Computed values

Q: What does r2SCAN meta-GGA give for the Au1 Ba1(100) surface (space group Pnma) (terminated by Ba over Au)?
A: The tensile surface stress averaged over directions is 0.8 N/m.

Task: estimate the r2SCAN+rVV10 result for the Au3 Sb2 Sn2(20-1) surface (space group C2/m) (terminated by Sn over AuSb).
Answer: tensile surface stress averaged over directions 0.9 N/m

Task: estimate the r2SCAN meta-GGA result for the B2 NiGa(110) surface (space group Pm-3m) (terminated by NiGa over NiGa).
Answer: tensile surface stress averaged over directions 4.2 N/m

Task: estimate the r2SCAN meta-GGA result for the Cu1 Nd1 Si1(0001) surface (space group P63/mmc) (terminated by half a plane of Nd over CuSi).
Answer: tensile surface stress averaged over directions 0.2 N/m

Q: What does r2SCAN meta-GGA give for the Ca1 N2 O1 W1(110) surface (space group Pmc21) (terminated by O over N)?
A: The tensile surface stress averaged over directions is 1.9 N/m.

Q: What does r2SCAN meta-GGA give for the (100) surface of Y7Au2Te2 (space group Imm2) (ending in Y7Au2Te2 over Y7Au2Te2)?
A: The tensile surface stress averaged over directions is 1.0 N/m.

Task: estimate the r2SCAN meta-GGA result for the (110) surface of CaGa (space group Cmcm) (ending in Ca over Ga).
Answer: tensile surface stress averaged over directions 1.0 N/m

Task: estimate the r2SCAN meta-GGA result for the Bi2 O5 Ti1(101) surface (space group Pnma) (terminated by half a plane of O over O, Ti, half a plane of O and Bi).
Answer: tensile surface stress averaged over directions 0.1 N/m

Task: estimate the r2SCAN meta-GGA result for the In1 Ni4 Y1(110) surface (space group F-43m) (terminated by half a plane of Ni over YNi2In).
Answer: tensile surface stress averaged over directions 1.9 N/m

Task: estimate the r2SCAN meta-GGA result for the (100) surface of Y(SeO3)F (space group P21/m) (ending in F over Se).
Answer: tensile surface stress averaged over directions 0.6 N/m

Task: estimate the r2SCAN meta-GGA result for the Ge1 N2 Zr4(100) surface (space group Cmcm) (terminated by Ge1 N2 Zr4 over Ge1 N2 Zr4).
Answer: tensile surface stress averaged over directions 1.6 N/m

Q: What does r2SCAN meta-GGA give for the Ag3 In1 O8 P2(112) surface (space group C2/m) (terminated by O over O, O and O)?
A: The tensile surface stress averaged over directions is 0.2 N/m.

Task: estimate the r2SCAN meta-GGA result for the La5 O12 Sn2(001) surface (space group C2/m) (terminated by half a plane of La over 2 O and La).
Answer: tensile surface stress averaged over directions 0.8 N/m

Q: What does r2SCAN meta-GGA give for the Al1 N1 Ti2(10-14) surface (space group R-3m) (terminated by Ti over AlN)?
A: The tensile surface stress averaged over directions is 2.6 N/m.

Q: What does r2SCAN meta-GGA give for the Mg1 Pr1 Pt1(10-10) surface (space group P-62m) (terminated by Pr over Pt)?
A: The tensile surface stress averaged over directions is 0.4 N/m.

Q: What does r2SCAN meta-GGA give for the Ag1 Mg2 Sn1(100) surface (space group P4/mmm) (terminated by half a plane of Mg over AgSn)?
A: The tensile surface stress averaged over directions is 1.3 N/m.